Calculated properties

1. Ta6C5 [C2/m, #12], helium interstitial (He_i): r²SCAN change of the cell's net moment with one He atom added 0.00 μB